Calculated properties

| Crystal | Space group | Method | States at the Fermi level [per eV per atom] |
|---|---|---|---|
| Sc4Ag2ZnIn | R-3m | r2SCAN meta-GGA | 0.66 |
| ZrTaFe2 | P4/mmm | r2SCAN meta-GGA | 0.67 |
| Sc5Co2Pd | I4/mcm | r2SCAN meta-GGA | 0.73 |
| Ca6ZnGa3 | P21/m | r2SCAN meta-GGA | 0.32 |
| ScFeGa | Imma | r2SCAN meta-GGA | 0.61 |
| SrGaTeO5 | C2/c | r2SCAN meta-GGA | 0.084 |
| Ba2Pt3ZnSn4 | P-4m2 | r2SCAN meta-GGA | 0.45 |
| Hg2SnGeAs4 | I-4 | r²SCAN+rVV10 | 0.004 |
| Sr4Pt3Si | Pmm2 | r2SCAN meta-GGA | 0.39 |
| Mg2Zn11 | Pm-3 | r2SCAN meta-GGA | 0.20 |
| Ti3TaC2 | R-3m | r2SCAN meta-GGA | 0.73 |
| Ti2Co2Pt | P4/mbm | r2SCAN meta-GGA | 0.54 |
| LaIrCd | Cmcm | r2SCAN meta-GGA | 0.48 |
| SrZn11 | I41/amd | r2SCAN meta-GGA | 0.16 |
| Rb3Ce2PaSe6 | C2/m | r²SCAN+rVV10 | 0.54 |
| AgAl | Pmmn | r2SCAN meta-GGA | 0.21 |
| La2PdGe2 | C2/m | r2SCAN meta-GGA | 0.39 |
| HfTi4Ru5 | P4/mmm | r2SCAN meta-GGA | 0.22 |
| AuIn2S | R-3m | r2SCAN meta-GGA | 0.28 |
| Ba6Bi2NS | Fm-3m | r²SCAN+rVV10 | 0.47 |
| La2IrGa7 | P-4m2 | r2SCAN meta-GGA | 0.37 |
| La2MgAlSe5 | Cmc21 | r²SCAN+rVV10 | 0.20 |
| Sc8Ge3SbTe4 | R-3m | r2SCAN meta-GGA | 0.20 |
| Na2PdPb | C2/m | r2SCAN meta-GGA | 0.42 |